Simulation summary

Ti2Al3Ir3 (R-3m)
functional: PBEsol
calculated band gap: 0.00 eV